Calculated properties

r²SCAN run on BaIn2Sn8 (space group C2/m, monoclinic) finished: plasma energy ħω_p = 4.73 eV, root mean square (RMS) electron velocity on the Fermi surface = 7.88 ×10⁵ m/s, ρλ = 18.5 ×10⁻¹⁶ Ω m², minimum plasma frequency = 3.17 eV, largest intraband plasma frequency = 5.90 eV, resistivity scaling figure of merit ρλ for the best axis = 12.1 ×10⁻¹⁶ Ω m²
r2SCAN+U run on CdCl2Cu2O6Se2 (space group C2/c, monoclinic) finished: average Cu Bader charge = 1.27 e, average Cd Bader charge = 1.30 e, average Se Bader charge = 2.11 e, average Cl Bader charge = -0.65 e, average O Bader charge = -1.13 e
r2SCAN+rVV10 run on BaMgSrTe3 (space group Pnma, orthorhombic) finished: B/G = 1.85, longitudinal wave speed cL = 3.40 km/s, speed of sound (transverse waves) = 1.91 km/s, mean sound velocity vm = 2.12 km/s, characteristic Debye temperature Θ = 193 K, amorphous limit of the lattice thermal conductivity = 0.37 W m⁻¹ K⁻¹
r²SCAN run on IrSnTi (space group Cm, monoclinic) finished: modulus of rigidity (G) = 68.8 GPa, modulus of elasticity in tension = 180 GPa, Poisson coefficient = 0.31, density ρ = 10.6 g/cm^3, incompressibility K = 151 GPa, universal anisotropy = 0.23
r²SCAN run on BSb3Zr5 (space group P63/mcm, hexagonal) finished: mean imaginary part of the interband dielectric function from 800 to 2500 nm = 40
PBEsol run on CrB-type VB (space group Cmcm) finished: ΔHf = -0.91 eV per atom [experiment: formation enthalpy -138.49 kJ/mol (298 K)]
AM05 run on Si3V5 (space group I4/mcm, tetragonal) finished: magnetic moment per atom = 0.00 μB/atom
r²SCAN run on CaCo2Ge2Mg (space group P-3m1, trigonal) finished: magnitude of the Mg quadrupole coupling constant = 7.97 MHz, frequency of the uppermost Mg NQR line = 2.37 MHz, main component Vzz of the EFG tensor at Co = 3.59 ×10²¹ V/m², cobalt electric field gradient (EFG) asymmetry parameter = 0.43, magnitude of the Co quadrupole coupling constant = 36.5 MHz, frequency of the uppermost Co NQR line = 7.67 MHz
r2SCAN+rVV10 on a learned potential's paths run on 1T-HfS2 (space group P-3m1), S migration by the vacancy mechanism, charge: -2, path: the easiest finished: migration energy = 1.74 eV
PBEsol run on BrCl3LiRbTl2 (space group Pm, monoclinic) finished: ΔHf = -1.37 eV per atom
rVV10 run on Bi4ScSe7 (space group P-3m1, trigonal) finished: V/N = 29.0 Å^3/atom
r2SCAN+rVV10 run on NH4BAsO4F (space group Cc) finished: main component Vzz of the EFG tensor at N = 0.49 ×10²¹ V/m², nitrogen electric field gradient (EFG) asymmetry parameter = 0.96, magnitude of the N quadrupole coupling constant = 0.243 MHz, frequency of the uppermost N NQR line = 0.240 MHz, main component Vzz of the EFG tensor at B = 0.076 ×10²¹ V/m², boron electric field gradient (EFG) asymmetry parameter = 0.97
r2SCAN+SOC run on NaCl-type NNd, electron carriers (remark: The undoped crystal's own electrons and holes change the coefficient by 10 μV/K or more up to 10¹⁸ per cm³ at 300 K, up to 10¹⁹ at 600 K and up to 10²⁰ at 900 K, and the second set's often at heavier doping and lower temperature too. Those values hang on the gap, and on giving electrons and holes the same relaxation time. r2SCAN usually makes a gap too narrow. In the DFT code and without spin-orbit coupling, HSE06 gives these bands a gap of 0.58 eV) finished: Seebeck coefficient (1e+18 cm⁻³ doping, 600 K) = -62 μV/K, Seebeck coefficient (1e+19 cm⁻³ doping, 600 K) = -102 μV/K, Seebeck coefficient (1e+20 cm⁻³ doping, 600 K) = -111 μV/K
r2SCAN+D3(BJ) run on HfTe6Ti2 (space group P-31m, trigonal) finished: minimum optical phonon frequency ω_min at the Γ point (imaginary modes negative) = 69.04 1/cm
r2SCAN+rVV10 run on CoSi (100)/RuSe2 (100) interface (remark: this method failed a lab check: work of separation) finished: interfacial work of separation = 2.39 J/m²
HSE12s run on PdPtSTe3, atomically thin sheet finished: N(E) within ~0.4 eV of EF = 0.392 states/eV per atom
r²SCAN run on ZnTa2O6 (space group C2/m) finished: minimum optical phonon frequency ω_min at the Γ point (imaginary modes negative) = -113.7 1/cm, average ε∞ = 4.247, isotropically averaged refractive index n(λ → ∞) = 2.061
PBEsol run on AuNSr2 (space group R-3m, rhombohedral) (remark: doubtful) finished: electron effective mass = 0.14 m₀
r²SCAN run on BaGaPt2 (space group Pmmn, orthorhombic) finished: resistivity–mean free path product along the worst axis = 94.8 ×10⁻¹⁶ Ω m²
r2SCAN+rVV10 run on ScSe7Y4 (space group Cm, monoclinic) finished: main component Vzz of the EFG tensor at Sc = 0.56 ×10²¹ V/m², scandium electric field gradient (EFG) asymmetry parameter = 0.41, magnitude of the Sc quadrupole coupling constant = 2.98 MHz, frequency of the uppermost Sc NQR line = 0.628 MHz
r²SCAN run on Hf2VB2 (space group P4/mbm) finished: V/N = 13.2 Å^3/atom
MACE-MPA-0 (machine-learned potential) run on CaCuLa (space group Cmcm, orthorhombic) finished: minimum optical phonon frequency ω_min at the Γ point (imaginary modes negative) = 41.90 1/cm
r²SCAN run on BaCuS3Sc (space group Cmcm, orthorhombic) finished: hole polaron coupling constant α = 1.6, Fröhlich coupling constant αe = 1.5
r2SCAN with HSE06 band edges run on Ca5O6Zn (space group C2/m, monoclinic), Vac_Zn finished: number of singly occupied orbitals in the -1 charge state = 1, number of singly occupied orbitals in the -2 charge state = 0.00